Computed values

Calculations on TeO2 (space group P42/mbc) with HSE06+D3 yield a cell volume V of 388.3 Å³ and a number of formula units Z of 8.

With PBEsol, we obtain for AsCaNNi (space group P4/nmm) a cell volume V of 116.2 Å³, a number of atoms in the cell of 8 and a volume per atom of 14.52 Å³.